DFT results

LaAgZn2 in R3m was studied in DFT (r2SCAN), where its theoretical band gap equals 0.00 eV. Within DFT (r2SCAN), the barium aluminum oxide BaAl4O7 in C2/c, monoclinic (under uniaxial strain of +1.2% in the [001] direction) is found to have a volume of 13.9 Å³/atom. the Pd-Au-Zn compound Pd6AuZn in P4/mmm, tetragonal was studied in DFT (r2SCAN), where its states at the Fermi level per eV per atom of its element (Pd 4d) equals 1.19, its states at the Fermi level per eV per atom of its element (Au 5d) equals 0.17 and its states at the Fermi level per eV per atom of its element (Zn 3d) equals 0.006. Within r²SCAN+rVV10, the barium strontium hafnium sulfide BaSrHfS4 in I4mm, tetragonal is found to have a nearest neighbours (Hf–S) of 2.45 Å, a nearest neighbours (Sr–S) of 2.95 Å and a nearest neighbours (Ba–S) of 2.99 Å. Zn2Sn2As3P in C2, monoclinic was studied in r²SCAN+rVV10, where its gap slope with pressure equals 73.1 meV/GPa, its theoretical gap slope with log volume equals -4.95 eV, its theoretical least direct gap slope with log volume equals -4.95 eV and its hydrostatic bulk modulus equals 67.6 GPa. Within DFT (r2SCAN), the hafnium zirconium carbide HfZrC in C2/m, monoclinic is found to have an elastic constant (C44) of 116 GPa, an elastic constant (C55) of 51.6 GPa, an elastic constant (C66) of 27.8 GPa, an elastic constant (C15) of 12.3 GPa, an elastic constant (C25) of 25.1 GPa and an elastic constant (C35) of -52.0 GPa. PbZn6Ga8Se20 in I-4 was studied in r²SCAN+rVV10, where its shear modulus equals 26 GPa and its Young's modulus equals 67 GPa. Bi5Ga2O5F6 in P4/mmm, tetragonal was studied in DFT (r2SCAN), where its energy of formation equals -1.85 eV/atom. Within optB86b-vdW, Zr3V2CN4 in P3m1 is found to have a net moment of 0.06 μB/atom. Within DFT (r2SCAN), LaAg2PuO2Se2 in P4mm, tetragonal is found to have a mean electron mass of 2.70 m_e. Within DFT (r2SCAN), the Mn-Cu-Au compound MnCu4Au in F-43m, cubic is found to have a volume of 13.2 Å³/atom. the zinc rhodium oxide ZnRh2O4 in Fd-3m, cubic was studied in r²SCAN + SOC (remark: The undoped crystal's own electrons and holes change the coefficient by 10 μV/K or more up to 10¹⁸ per cm³ at 900 K, and the second set's often at heavier doping and lower temperature too. Those values hang on the gap, and on giving electrons and holes the same relaxation time. r2SCAN usually makes a gap too narrow. HSE06 gives these bands a gap of 2.92 eV), where its undoped Seebeck coefficient (900 K) equals -710 μV/K. Within r²SCAN shifted to the HSE06 gap, half-Heusler ZrNiSn in F-43m is found to have a direct absorption at 589 nm of 46 per μm and an efficiency of an ideal solar cell 0.5 μm thick by direct absorption of 10.5 %. the vanadium rhodium phosphide VRhP in Pnma, orthorhombic was studied in DFT (r2SCAN) (remark: The state that began with all its spins parallel has moments of quite other sizes, and lies 86 meV per spin above this order in r2SCAN, which is far less than in the model. So its spins don't follow the model, and none of these values can be relied on), where its Neel temperature equals 606 K, its mean field temperature equals 852 K, its Curie Weiss temperature equals -708 K, its magnon bandwidth equals 267 meV and its fastest magnon speed equals 80 km/s. Within r²SCAN with HSE06 band edges, H vacancy in BaZn3V2O8(OH)2 in R-3m (remark: further charges may be stable; By its imaginary polar vibration the perfect crystal would distort at 0 K, and these numbers are for the undistorted form) is found to have a zero phonon line (electron capture at charge 0) of 3.47 eV, a relaxation energy (electron capture at charge 0) of 0.61 eV, a mean phonon energy (electron capture at charge 0) of 74 meV, a lower bound on the Huang Rhys factor (electron capture at charge 0) of 8.3, a classical barrier to nonradiative capture (electron capture at charge 0) of 3.33 eV and an emission peak if radiative (electron capture at charge 0) of 2.86 eV. Within DFT (r2SCAN), the Ca-Pd-In compound Ca2Pd3In in R-3m, rhombohedral is found to have an interband ε2 (0.5 eV) of 23, an interband ε2 (0.75 eV) of 50, an interband ε2 (1 eV) of 47, an interband ε2 (1.25 eV) of 36, an interband ε2 (1.5 eV) of 26 and an interband ε2 (2 eV) of 11.